Compound	Space group	Theory	Result
Ta6NbRh	Amm2, No. 38	r2SCAN	convex hull distance ΔE_hull 1 meV/atom; energy of cohesion 7.64 eV per atom; density of states at the Fermi energy 0.70 per eV per atom; bare linear specific-heat coefficient γb 13.28 mJ/(mol K²); theoretical density 15.3 g/cc; formation energy per atom including spin-orbit coupling -0.194 eV per atom
Ba2SrCaO4	P2/m, No. 10	r2SCAN	constant-volume heat capacity at 50 K 50.4 J/(mol K); constant-volume heat capacity at 100 K 112.0 J/(mol K); constant-volume heat capacity at 200 K 164.8 J/(mol K); constant-volume heat capacity at 298 K 182.4 J/(mol K); constant-volume heat capacity at 600 K 195.2 J/(mol K); constant-volume heat capacity at 1000 K 197.6 J/(mol K)